First-principles data

Sc₄Hf₂Ta₄SnC₈ (space group #10), compare: mixture
functional: LDA
calculated Kohn–Sham gap in the local-density approximation (LDA): 0.00 eV